{"formula": "C6H5ClN6", "sg": "Pc", "xc": "r²SCAN+rVV10", "formation energy relative to the convex hull [meV atom⁻¹]": 253, "cohesive energy [eV atom⁻¹]": 4.92, "crystallographic density Dx [g/cc]": 1.69}
{"formula": "Sn₂Hg₃Rb₂S₈", "sg": "P2₁/c, No. 14", "measured": "Sn2Hg3Rb2S8 (monoclinic): density 4.77 g/cm³ (calculated from X-ray cell)", "xc": "r²SCAN+rVV10", "formation energy relative to the convex hull [meV atom⁻¹]": 8, "cohesive energy [eV atom⁻¹]": 3.01, "crystallographic density Dx [g/cc]": 4.78, "E_form (SOC) [eV atom⁻¹]": -0.654}
{"formula": "Al₂SeSBr₂", "sg": "Cm, No. 8", "xc": "r²SCAN+rVV10", "formation energy relative to the convex hull [meV atom⁻¹]": 17, "cohesive energy [eV atom⁻¹]": 3.88, "crystallographic density Dx [g/cc]": 3.32}
{"formula": "Th3P4-type Th₃Sb₄", "xc": "r²SCAN+rVV10", "formation energy relative to the convex hull [meV atom⁻¹]": 0.0, "cohesive energy [eV atom⁻¹]": 5.44, "crystallographic density Dx [g/cc]": 9.39, "E_form (SOC) [eV atom⁻¹]": -1.120}
{"formula": "ZrPbO₃", "sg": "R-3c, No. 167", "measured": "ZrPbO3 (Pbam): density 8.3 g/cm³", "xc": "DFT-r2SCAN", "formation energy relative to the convex hull [meV atom⁻¹]": 50, "cohesive energy [eV atom⁻¹]": 6.10, "crystallographic density Dx [g/cc]": 8.13, "E_form (SOC) [eV atom⁻¹]": -2.628}
{"formula": "Tl2MgNpS4", "sg": "P2/m", "xc": "r²SCAN+rVV10", "formation energy relative to the convex hull [meV atom⁻¹]": 31, "cohesive energy [eV atom⁻¹]": 4.25, "crystallographic density Dx [g/cc]": 6.76, "E_form (SOC) [eV atom⁻¹]": -1.240}
{"formula": "Cu2MgF6", "sg": "Pnnm", "xc": "r²SCAN+U", "formation energy relative to the convex hull [meV atom⁻¹]": 46, "crystallographic density Dx [g/cc]": 4.15}
{"formula": "LaNa₉Si₄S₁₂", "sg": "C2, No. 5", "xc": "DFT-r2SCAN", "formation energy relative to the convex hull [meV atom⁻¹]": 0.0, "cohesive energy [eV atom⁻¹]": 3.96, "crystallographic density Dx [g/cc]": 2.45}
{"formula": "CeAu2In", "sg": "Fm-3m", "xc": "DFT-r2SCAN", "remark": "One compound that might be among its lowest competing phases, Ce2Au3In5 (space group Pnma, with 80 atoms in its primitive cell), went uncalculated, so the energy above the hull may be too low", "formation energy relative to the convex hull [meV atom⁻¹]": 1}
{"formula": "Ba4Te3Se", "sg": "Cmmm", "xc": "r²SCAN+rVV10", "formation energy relative to the convex hull [meV atom⁻¹]": 15, "cohesive energy [eV atom⁻¹]": 4.56, "crystallographic density Dx [g/cc]": 5.07, "E_form (SOC) [eV atom⁻¹]": -2.164}
{"formula": "Pb₂Na₂O₃", "sg": "C2/m, No. 12", "xc": "r²SCAN+rVV10", "formation energy relative to the convex hull [meV atom⁻¹]": 39, "cohesive energy [eV atom⁻¹]": 3.81, "crystallographic density Dx [g/cc]": 6.90, "E_form (SOC) [eV atom⁻¹]": -1.325}
{"formula": "Ca₂Fr₃At₂Br₅", "sg": "I4/mmm, No. 139", "xc": "r²SCAN+rVV10", "formation energy relative to the convex hull [meV atom⁻¹]": 0.0, "crystallographic density Dx [g/cc]": 5.21, "E_form (SOC) [eV atom⁻¹]": -2.005}
{"formula": "Co₄Sr₆O₁₃", "sg": "C2/m, No. 12", "xc": "r²SCAN+U", "formation energy relative to the convex hull [meV atom⁻¹]": 19, "crystallographic density Dx [g/cc]": 5.36}
{"formula": "NpYLiS₄", "sg": "Imma, No. 74", "xc": "r²SCAN+rVV10", "formation energy relative to the convex hull [meV atom⁻¹]": 47, "cohesive energy [eV atom⁻¹]": 5.28, "crystallographic density Dx [g/cc]": 4.40, "E_form (SOC) [eV atom⁻¹]": -1.965}
{"formula": "TmRbTe₄", "sg": "P4/nbm, No. 125", "xc": "r²SCAN+rVV10", "remark": "4f levels left out", "formation energy relative to the convex hull [meV atom⁻¹]": 1, "crystallographic density Dx [g/cc]": 6.16, "E_form (SOC) [eV atom⁻¹]": -1.066}
{"formula": "RbSbS₂O₈", "sg": "R32, No. 155", "xc": "DFT-r2SCAN", "formation energy relative to the convex hull [meV atom⁻¹]": 54, "cohesive energy [eV atom⁻¹]": 4.22, "crystallographic density Dx [g/cc]": 3.59, "E_form (SOC) [eV atom⁻¹]": -1.555}
{"formula": "Tc₂CaSr₃N₆", "sg": "P-3m1, No. 164", "xc": "DFT-r2SCAN", "formation energy relative to the convex hull [meV atom⁻¹]": 43, "cohesive energy [eV atom⁻¹]": 4.89, "crystallographic density Dx [g/cc]": 4.33}
{"formula": "GaInSe₃", "sg": "P2₁/m, No. 11", "xc": "r²SCAN+rVV10", "formation energy relative to the convex hull [meV atom⁻¹]": 47, "cohesive energy [eV atom⁻¹]": 3.40, "crystallographic density Dx [g/cc]": 5.29}
{"formula": "NbLiO₃", "sg": "Pbcm, No. 57", "measured": "NbLiO3 (trigonal 3m, R3c): density 4.64 g/cm³ (single crystal)", "xc": "DFT-r2SCAN", "formation energy relative to the convex hull [meV atom⁻¹]": 29, "cohesive energy [eV atom⁻¹]": 6.07, "crystallographic density Dx [g/cc]": 4.62}
{"formula": "MnMoO₃(SeO₃)·H₂O", "sg": "P-1, No. 2", "xc": "r²SCAN+U", "formation energy relative to the convex hull [meV atom⁻¹]": 0.0, "crystallographic density Dx [g/cc]": 4.00}
{"formula": "C₁₄H₁₂O₄", "sg": "P-1, No. 2", "xc": "r²SCAN+rVV10", "formation energy relative to the convex hull [meV atom⁻¹]": 194, "cohesive energy [eV atom⁻¹]": 5.19, "crystallographic density Dx [g/cc]": 1.50}
{"formula": "HfNiSr₂S₅", "sg": "Cmc2₁, No. 36", "xc": "DFT-r2SCAN", "formation energy relative to the convex hull [meV atom⁻¹]": 52, "cohesive energy [eV atom⁻¹]": 5.03, "crystallographic density Dx [g/cc]": 4.70, "E_form (SOC) [eV atom⁻¹]": -1.767}
{"formula": "SnPt₂Hf₂Ge", "sg": "Pm, No. 6", "xc": "DFT-r2SCAN", "formation energy relative to the convex hull [meV atom⁻¹]": 15, "cohesive energy [eV atom⁻¹]": 6.27, "crystallographic density Dx [g/cc]": 12.8, "E_form (SOC) [eV atom⁻¹]": -1.065}
{"formula": "HfOS", "sg": "P2₁3, No. 198", "xc": "DFT-r2SCAN", "formation energy relative to the convex hull [meV atom⁻¹]": 0.0, "cohesive energy [eV atom⁻¹]": 6.86, "crystallographic density Dx [g/cc]": 8.21, "E_form (SOC) [eV atom⁻¹]": -2.802}